DFT results

Ag3ClF2 (Pmmn); r2SCAN; electron density-of-states effective mass: 0.37 m0; Nc at 300 K: 5.6e+18 cm⁻³; energy separation to the next conduction band: 1.85 eV; hole mass: 1.3 m0; effective hole mass for density of states calculations: 3.4 m0; effective density of states at the valence band edge at 300 K: 1.6e+20 cm⁻³
C10H3Br2Cl2IN2 (P1); r2SCAN+rVV10 (remark: doubtful); electron effective mass: 5.45 m0
TiInCuTe3 (Cmcm, orthorhombic); r2SCAN+rVV10; DOS at EF with SOC: 0.17 per eV per atom
Nd4Na5Si4O16F (I-4, tetragonal); r2SCAN (remark: signs depend on the cell's orientation); electronic part of the linear electro-optic coefficient r63: 0.00 pm/V; electronic part of the linear electro-optic coefficient r41: 0.00 pm/V; electronic part of the linear electro-optic coefficient r13: 0.13 pm/V; electronic part of the linear electro-optic coefficient r51: 0.13 pm/V
ZnIr2Cr(1 1 0) surface (P4/mmm, tetragonal), 9.6 Å film; LDA (remark: doubtful: it includes the strain energy of another functional's geometry); surface formation energy: 3.0 J/m2
ZrBaP2O8 (P-3m1, trigonal); r2SCAN+D3(BJ)-ATM; average volume per atom: 15 Å^3/atom
SrHI (P4/nmm, tetragonal), n-type carriers; HSE06+SOC; Seebeck coefficient α for a doping density of 1e+18/cm³ at 300 K: -446 uV/K; Seebeck coefficient α for a doping density of 1e+19/cm³ at 300 K: -253 uV/K; Seebeck coefficient α for a doping density of 1e+20/cm³ at 300 K: -104 uV/K; Seebeck coefficient α for a doping density of 1e+21/cm³ at 300 K: -33 uV/K
O1-NiO2 (P-3m1); r2SCAN+U+rVV10; average volume per atom: 10 Å^3/atom
filled skutterudite Ru4LaSb12; r2SCAN+DMFT at 600 K with a fixed double counting; proportion of states on the magnetic ions at the poorer edge of the DMFT band gap, defined as 0 if the gap is absent or set by a broad band: 0.00 %
Sc4SeS5 (C2/m); r2SCAN+SOC (remark: The undoped crystal's own electrons and holes change the coefficient by 10 μV/K or more up to 10¹⁹ per cm³ at 600 K and up to 10²⁰ at 900 K, and the second set's often at heavier doping and lower temperature too. Those values, of which some even have their sign reversed, hang on the gap, and on giving electrons and holes the same relaxation time. r2SCAN usually makes a gap too narrow. HSE06 gives these bands a gap of 0.95 eV); undoped σ/τ along the least conducting axis at 300 K: 0.00036 ×10¹⁸ per Ω m s; undoped σ/τ along the least conducting axis at 600 K: 0.046 ×10¹⁸ per Ω m s; undoped σ/τ along the least conducting axis at 900 K: 0.25 ×10¹⁸ per Ω m s
Ga2NiY (Cmcm, orthorhombic); r2SCAN; electron–phonon coupling constant λ: 0.29; relative contribution of the three lowest phonon branches to λ: 28 %; superconducting transition temperature: 0.00 K; superconducting critical temperature Tc (anisotropic calculation): 0.00 K; renormalized Sommerfeld coefficient γ0(1 + λep): 4.1 mJ/(K² mol of formula units); spin-summed density of states at the Fermi energy: 0.34 per eV per atom
C12H12Br2N4O3 (P21, monoclinic); HSE06; calculated VBM–CBM gap: 4.4 eV